Simulation summary

When Mg2TiO4 [Imma] (-0.8% biaxial strain parallel to (010)) is calculated with HSE06 hybrid DFT, the maximum first-shell bond length around titanium is 1.872 Å and the perpendicular strain ε⊥ along the (010) normal is 0.522 %.